{"formula": "antifluorite Be2B", "sg": "Fm-3m", "xc": "B3LYP", "bulk modulus K [GPa]": 148, "expt.": "bulk modulus = 152 GPa (ceramic, contains BeO and BeB2 impurities, some porosity)"}
{"formula": "ThIrSb", "sg": "Pnma", "xc": "r²SCAN", "bulk modulus K [GPa]": 136}
{"formula": "Sr4CdSi7", "sg": "R3", "xc": "r²SCAN", "bulk modulus K [GPa]": 57}
{"formula": "Hf2Mo3N6", "sg": "P6_3/mcm", "xc": "r²SCAN", "bulk modulus K [GPa]": 274}
{"formula": "MgZn7Se8", "sg": "F-43m", "xc": "r²SCAN", "bulk modulus K [GPa]": 63}
{"formula": "pectolite (NaCa2Si3O8(OH))", "xc": "r²SCAN", "bulk modulus K [GPa]": 93}
{"formula": "Cd3GeTe4", "sg": "P-43m", "xc": "r²SCAN", "bulk modulus K [GPa]": 38}
{"formula": "Rb2AuH3", "sg": "C2/c", "xc": "r²SCAN", "bulk modulus K [GPa]": 12}
{"formula": "C9H13CuIN9S3", "sg": "P-1", "xc": "r2SCAN+rVV10", "bulk modulus K [GPa]": 12}
{"formula": "Ti4CN3", "sg": "R-3m", "xc": "r²SCAN", "bulk modulus K [GPa]": 288}
{"formula": "CsBeAs", "sg": "P4/nmm", "xc": "vdW-DF3-opt1", "bulk modulus K [GPa]": 24}
{"formula": "Ag2SiO3", "sg": "Cmc21", "xc": "r²SCAN", "bulk modulus K [GPa]": 84}
{"formula": "isoferroplatinum (FePt3)", "xc": "r²SCAN", "bulk modulus K [GPa]": 250}
{"formula": "Ca3VO6", "sg": "R-3", "xc": "r²SCAN", "bulk modulus K [GPa]": 114}
{"formula": "HfTa2O7", "sg": "C2/c", "xc": "r²SCAN", "bulk modulus K [GPa]": 151}
{"formula": "AuAg2InSn4", "sg": "P-3m1", "xc": "MACE-MPA-0 (machine-learned potential)", "bulk modulus K [GPa]": 50}